DFT results

La₂NiCuBi₄ (space group P-4m2)
functional: r²SCAN+rVV10
hull distance: 24 meV atom⁻¹
cohesion energy: 4.10 eV/atom
electronic DOS g(E_F): 0.46 per eV per atom
unenhanced Sommerfeld coefficient γ: 8.72 mJ/(mol K²)
density ρ: 9.83 g/cm3
energy of formation including the spin-orbit interaction: -0.625 eV/atom

Ag₃Au₂In₂ (space group C2/m)
functional: r2SCAN
hull distance: 72 meV atom⁻¹
cohesion energy: 2.99 eV/atom
electronic DOS g(E_F): 0.27 per eV per atom
unenhanced Sommerfeld coefficient γ: 4.48 mJ/(mol K²)
density ρ: 11.96 g/cm3
energy of formation including the spin-orbit interaction: -0.097 eV/atom

MoNi₁₂Sb₃ (space group P4/mmm)
functional: r2SCAN
hull distance: 62 meV atom⁻¹
cohesion energy: 4.37 eV/atom
electronic DOS g(E_F): 0.83 per eV per atom
unenhanced Sommerfeld coefficient γ: 31.4 mJ/(mol K²)
density ρ: 9.78 g/cm3
energy of formation including the spin-orbit interaction: -0.045 eV/atom

MnPd₃Cu₃ (space group P6₃/m)
functional: r2SCAN
hull distance: 88 meV atom⁻¹
cohesion energy: 4.06 eV/atom
electronic DOS g(E_F): 0.28 per eV per atom
unenhanced Sommerfeld coefficient γ: 4.62 mJ/(mol K²)
density ρ: 9.91 g/cm3

Na3NiSn3O8 (space group R-3m)
functional: r²SCAN+U
hull distance: 139 meV atom⁻¹
electronic DOS g(E_F): 0.08 per eV per atom
unenhanced Sommerfeld coefficient γ: 2.7 mJ/(mol K²)
density ρ: 5.27 g/cm3
energy of formation including the spin-orbit interaction: -1.728 eV/atom

La₃Al₄ (space group Immm)
functional: r2SCAN
hull distance: 49 meV atom⁻¹
cohesion energy: 4.19 eV/atom
electronic DOS g(E_F): 0.61 per eV per atom
unenhanced Sommerfeld coefficient γ: 10.01 mJ/(mol K²)
density ρ: 4.41 g/cm3

CsCl-type ScCu
functional: r2SCAN
hull distance: 0.0 meV atom⁻¹
cohesion energy: 4.23 eV/atom
electronic DOS g(E_F): 0.62 per eV per atom
unenhanced Sommerfeld coefficient γ: 2.92 mJ/(mol K²)
density ρ: 5.32 g/cm3

HfNb3Fe8 (space group P3m1)
functional: r2SCAN
hull distance: 9 meV atom⁻¹
cohesion energy: 5.32 eV/atom
electronic DOS g(E_F): 0.80 per eV per atom
unenhanced Sommerfeld coefficient γ: 22.8 mJ/(mol K²)
density ρ: 8.98 g/cm3
energy of formation including the spin-orbit interaction: -0.078 eV/atom